| formula | symmetry | theory | n-type doping limit below the conduction-band bottom [eV] | p-type doping limit above the valence-band top [eV] |
|---|---|---|---|---|
| Nd3Si6N11 | P4bm | the study of doping limits (r2SCAN, against HSE06's band edges) | 0.49 | 0.89 |
| AlSiCN | P3m1 | the study of doping limits (r2SCAN+rVV10, against HSE06's band edges) | 0.70 | 0.71 |
| C-type lutetium(III) oxide | - | the study of doping limits (r2SCAN, against HSE06's band edges) | -0.25 | 0.39 |